Q: What does r2SCAN + SOC give for hole transport in lanthanum silver oxysulfide [P4/nmm]?
A: The highest power factor over relaxation time (300 K) is 9.5 ×10¹⁰ W/(m K² s), the highest power factor over relaxation time (600 K) is 22 ×10¹⁰ W/(m K² s) and the highest power factor over relaxation time (900 K) is 33 ×10¹⁰ W/(m K² s).

Task: estimate the r2SCAN + SOC result for hole transport in platinum(IV) sulfate [C2/m] (remark: The holes are so heavy that they may hop rather than move in bands, which the calculation assumes).
Answer: highest power factor over relaxation time (300 K) 13 ×10¹⁰ W/(m K² s), highest power factor over relaxation time (600 K) 15 ×10¹⁰ W/(m K² s) and highest power factor over relaxation time (900 K) 14 ×10¹⁰ W/(m K² s)

Q: What does HSE06 + SOC give for hole transport in Sr4HfO6 [R-3c] (remark: The holes are so heavy that they may hop rather than move in bands, which the calculation assumes)?
A: The highest power factor over relaxation time (300 K) is 11 ×10¹⁰ W/(m K² s), the highest power factor over relaxation time (600 K) is 16 ×10¹⁰ W/(m K² s) and the highest power factor over relaxation time (900 K) is 18 ×10¹⁰ W/(m K² s).

Task: estimate the HSE06 + SOC result for hole transport in CuBe2GaSe4 [I-42m].
Answer: highest power factor over relaxation time (300 K) 9.1 ×10¹⁰ W/(m K² s), highest power factor over relaxation time (600 K) 34 ×10¹⁰ W/(m K² s) and highest power factor over relaxation time (900 K) 64 ×10¹⁰ W/(m K² s)

Task: estimate the HSE06 + SOC result for n-type carriers in scandium vanadate [Cmcm].
Answer: highest power factor over relaxation time (300 K) 5.8 ×10¹⁰ W/(m K² s), highest power factor over relaxation time (600 K) 18 ×10¹⁰ W/(m K² s) and highest power factor over relaxation time (900 K) 28 ×10¹⁰ W/(m K² s)

Q: What does HSE06 + SOC give for holes in Cs2MgH4 [I4/mmm]?
A: The highest power factor over relaxation time (300 K) is 25 ×10¹⁰ W/(m K² s), the highest power factor over relaxation time (600 K) is 48 ×10¹⁰ W/(m K² s) and the highest power factor over relaxation time (900 K) is 63 ×10¹⁰ W/(m K² s).

Task: estimate the r2SCAN + SOC result for hole transport in Mg3Ta6O11 [P-3m1] (remark: The undoped crystal's own electrons and holes change the coefficient by 10 μV/K or more up to 10¹⁹ per cm³ at 600 K and up to 10²⁰ at 900 K, and the second set's often at heavier doping and lower temperature too. Those values, of which some even have their sign reversed, hang on the gap, and on giving electrons and holes the same relaxation time. r2SCAN usually makes a gap too narrow. HSE06 gives these bands a gap of 1.17 eV).
Answer: highest power factor over relaxation time (300 K) 4.8 ×10¹⁰ W/(m K² s), highest power factor over relaxation time (600 K) 12 ×10¹⁰ W/(m K² s) and highest power factor over relaxation time (900 K) 19 ×10¹⁰ W/(m K² s)

Q: What does r2SCAN + SOC give for n-type carriers in zinc telluride [P6422] (remark: The undoped crystal's own electrons and holes change the coefficient by 10 μV/K or more up to 10¹⁸ per cm³ at 900 K, and the second set's often at heavier doping and lower temperature too. Those values hang on the gap, and on giving electrons and holes the same relaxation time. r2SCAN usually makes a gap too narrow. HSE06 gives these bands a gap of 1.28 eV)?
A: The highest power factor over relaxation time (300 K) is 6.1 ×10¹⁰ W/(m K² s), the highest power factor over relaxation time (600 K) is 25 ×10¹⁰ W/(m K² s) and the highest power factor over relaxation time (900 K) is 51 ×10¹⁰ W/(m K² s).

Q: What does DFT-HSE06 give for hole transport in HoWO4Cl [C2/m]?
A: The highest power factor over relaxation time (300 K) is 27 ×10¹⁰ W/(m K² s), the highest power factor over relaxation time (600 K) is 36 ×10¹⁰ W/(m K² s) and the highest power factor over relaxation time (900 K) is 42 ×10¹⁰ W/(m K² s).

Task: estimate the r2SCAN + SOC result for hole transport in half-Heusler HoPdBi (remark: The undoped crystal's own electrons and holes change the coefficient by 10 μV/K or more up to 10¹⁹ per cm³ at 300 K, up to 10²⁰ at 600 K and up to 10²⁰ at 900 K, and the second set's often at heavier doping and lower temperature too. Those values, of which some even have their sign reversed, hang on the gap, and on giving electrons and holes the same relaxation time. In the DFT code and without spin-orbit coupling, HSE06 gives these bands a gap of 0.15 eV).
Answer: highest power factor over relaxation time (300 K) 3.2 ×10¹⁰ W/(m K² s), highest power factor over relaxation time (600 K) 9.8 ×10¹⁰ W/(m K² s) and highest power factor over relaxation time (900 K) 18 ×10¹⁰ W/(m K² s)

Task: estimate the HSE06 + SOC result for hole transport in wurtzite beryllium telluride.
Answer: highest power factor over relaxation time (with a coefficient of at least 100 microvolt per K, 300 K) 2.9 ×10¹⁰ W/(m K² s)

Task: estimate the r2SCAN + SOC result for n-type carriers in AgCu3In4Te8 [P1] (remark: The undoped crystal's own electrons and holes change the coefficient by 10 μV/K or more up to 10¹⁸ per cm³ at 600 K and up to 10¹⁸ at 900 K, and the second set's often at heavier doping and lower temperature too. Those values hang on the gap, and on giving electrons and holes the same relaxation time. r2SCAN usually makes a gap too narrow. HSE06 gives these bands a gap of 0.75 eV).
Answer: highest power factor over relaxation time (300 K) 3.8 ×10¹⁰ W/(m K² s), highest power factor over relaxation time (600 K) 14 ×10¹⁰ W/(m K² s) and highest power factor over relaxation time (900 K) 25 ×10¹⁰ W/(m K² s)

Q: What does r2SCAN + SOC give for n-type carriers in Sr5Te4S [I4/mmm]?
A: The highest power factor over relaxation time (300 K) is 9.4 ×10¹⁰ W/(m K² s), the highest power factor over relaxation time (600 K) is 26 ×10¹⁰ W/(m K² s) and the highest power factor over relaxation time (900 K) is 46 ×10¹⁰ W/(m K² s).

Q: What does HSE06 + SOC give for hole transport in C2H18N8O8P2 [P-1]?
A: The highest power factor over relaxation time (300 K) is 7.6 ×10¹⁰ W/(m K² s), the highest power factor over relaxation time (600 K) is 12 ×10¹⁰ W/(m K² s) and the highest power factor over relaxation time (900 K) is 13 ×10¹⁰ W/(m K² s).

Task: estimate the HSE06 + SOC result for hole transport in LaCoAl4 [Pmma].
Answer: highest power factor over relaxation time (300 K) 2.4 ×10¹⁰ W/(m K² s), highest power factor over relaxation time (600 K) 6.6 ×10¹⁰ W/(m K² s) and highest power factor over relaxation time (900 K) 9.3 ×10¹⁰ W/(m K² s)

Task: estimate the r2SCAN + SOC result for n-type carriers in CsYMo2O8 [P2/c].
Answer: highest power factor over relaxation time (300 K) 7.2 ×10¹⁰ W/(m K² s), highest power factor over relaxation time (600 K) 11 ×10¹⁰ W/(m K² s) and highest power factor over relaxation time (900 K) 13 ×10¹⁰ W/(m K² s)